According to r2SCAN+rVV10, Cd(0001)/PtSe2 monolayer has a unrelaxed work of separation of 0.567 J/m², a spacing of 3.02 Å, a work function of the contact of 3.89 eV and a change of vacuum level on adding the sheet of 0.744 eV.